Calculated properties

Within r²SCAN, WMnRhIr in Pmmm is found to have a worst-axis ρ0λ of 8.91 ×10⁻¹⁶ Ω m² and a spin polarization of the current of -34 %.